First-principles data

Formula & Symmetry & System & Theory & Remark & Result \\
\hline
AgAuCo$_4$Hf$_2$ & I4/mmm, tetragonal & - & MS-B86bl & - & magnetic moment per atom 0.23 μB/atom \\
amorphous C89H11 at 3.221 g/cm³ & - & - & r2SCAN+rVV10 & a learned potential made the glass; the glass is under strong stress & harmonic phonon specific heat at 100 K 0.0403 kJ/(kg K); harmonic phonon specific heat at 150 K 0.131 kJ/(kg K); harmonic phonon specific heat at 200 K 0.269 kJ/(kg K); harmonic phonon specific heat at 250 K 0.435 kJ/(kg K); harmonic phonon specific heat at 300 K 0.612 kJ/(kg K); harmonic phonon specific heat at 400 K 0.949 kJ/(kg K) \\
neptunium dodecaboride (NpB$_{12}$) & Fm-3m, cubic & (001) surface, 11.1 Å film & DFT-LDA & doubtful: it includes the strain energy of another functional's geometry & surface formation energy 4.16 J/m² \\
Ba2OI2 & Ibam & electrons & r2SCAN+SOC & - & Seebeck coefficient (1e+18 cm⁻³ doping, 300 K) -416 uV/K; Seebeck coefficient (1e+19 cm⁻³ doping, 300 K) -224 uV/K; Seebeck coefficient (1e+20 cm⁻³ doping, 300 K) -74 uV/K \\
ordered Hg$_{0.75}$Cd$_{0.25}$S & Pmn2$_1$, orthorhombic & - & r2SCAN+rVV10 & - & shear modulus of elasticity 13.9 GPa; Young's modulus E 38.7 GPa; negative ratio of transverse to axial strain 0.40; volumetric mass density 6.87 g/cc; bulk modulus B 61.8 GPa; universal anisotropy index A^U 0.29 \\
PbTiO$_3$/YGa$_{0.5}$In$_{0.5}$O$_3$, strained to SrTiO$_3$ (001) & - & - & a dielectric-dependent hybrid+SOC & this method failed a lab check: barrier for electrons & CBO (second layer relative to the first layer) 1.910 eV \\
ferruccite (sodium fluoborate) & Cmcm, orthorhombic & mobile holes (h⁺) & HSE06+SOC & The holes are so heavy that they may hop rather than move in bands, which the calculation assumes & Seebeck coefficient (1e+18 cm⁻³ doping, 900 K) 922 uV/K; Seebeck coefficient (1e+19 cm⁻³ doping, 900 K) 724 uV/K; Seebeck coefficient (1e+20 cm⁻³ doping, 900 K) 525 uV/K; Seebeck coefficient (1e+21 cm⁻³ doping, 900 K) 327 uV/K \\
wurtz-stannite AgCd$_2$GaSe$_4$ & Pmn2$_1$, orthorhombic & (110) surface, terminated by Ag over Se & r2SCAN+rVV10 & - & mean in-plane tensile surface stress -0.1 N/m \\
Ba$_6$Lu$_2$Mo$_3$O$_{18}$ & R-3m, rhombohedral & - & r2SCAN meta-GGA & - & conduction-band effective mass parallel to the ab plane 1.4 mₑ \\
BiCuNi & P4/nmm, tetragonal & - & r2SCAN meta-GGA & - & modulus of the copper nuclear quadrupole coupling e²Qq/h 0.356 MHz; highest Cu NQR frequency 0.178 MHz; V$_{zz}$(Bi) -20.2 ×10²¹ V/m²; η$_Q$(Bi) 0.00; modulus of the bismuth nuclear quadrupole coupling e²Qq/h 206 MHz; highest Bi NQR frequency 34.3 MHz \\
Ho$_3$S$_8$Tl$_3$U & R-3m, rhombohedral & - & r2SCAN+rVV10 & - & ab-plane hole mass 9.7 mₑ; hole effective mass along the c axis 9.9 mₑ \\
Hf$_3$P$_2$Ru$_3$Si & P-62m, hexagonal & - & r2SCAN meta-GGA & - & V$_{zz}$(Hf) -12.6 ×10²¹ V/m²; η$_Q$(Hf) 0.36; modulus of the hafnium nuclear quadrupole coupling e²Qq/h 1030 MHz; highest Hf NQR frequency 218 MHz; V$_{zz}$(Ru) -4.47 ×10²¹ V/m²; η$_Q$(Ru) 0.39 \\
La$_4$SbSi$_2$ & I-42d, tetragonal & - & r2SCAN meta-GGA & - & mean Bader charge on lanthanum atoms 1.37 e; mean Bader charge on silicon atoms -1.90 e; mean Bader charge on antimony atoms -1.68 e \\
Ba$_2$O$_9$P$_2$Te & P-1, triclinic & - & r2SCAN+rVV10 & - & volumetric mass density 4.79 g/cc; decomposition energy (negative if stable) -16 meV per atom; cohesion energy 5.49 eV/atom \\
C$_4$Ta$_3$Zr & Pm-3m, cubic & - & r2SCAN meta-GGA & - & formation energy from the elements -0.77 eV/atom \\
Ag$_2$Sc$_2$Y & Cmcm, orthorhombic & - & r2SCAN meta-GGA & - & mean Bader charge on yttrium atoms 1.43 e; mean Bader charge on silver atoms -1.70 e \\